DFT results

PET-OMAD-S (machine-learned potential) gives SrZrO2Se (P4mm) a unit-cell volume of 94.93 Å³ and a number of formula units Z of 1.
r²SCAN gives Cr5Se8 (C2/m) a unit cell volume (Z = 2) of 596.7 Å³.
r²SCAN predicts that Co6GaSn (P4/mmm) has a unit cell volume (8 atoms) of 97.60 Å³.
PET-OMat-S (machine-learned potential) gives SnGePb14 (P-42m) a unit cell volume of 667.0 Å³ and a number of formula units Z of 1.
GFN1-xTB (tight binding) gives Al3PAs2 (Imm2) a unit cell volume (Z = 2) of 258.0 Å³ and a volume per atom of 21.50 Å³.
r2SCAN+U+rVV10 predicts that CuPuBr6 (C2/m) has a conventional cell volume of 486.6 Å³ and a number of atoms in the cell of 16.
HSE predicts that BaSrCuGe (R3m) has a unit cell volume (hexagonal axes) of 440.2 Å³ and a number of formula units Z of 3.
r²SCAN predicts that GePbSi2C3Sn (Cm) has a unit cell volume of 253.6 Å³ and a number of atoms in the cell of 16.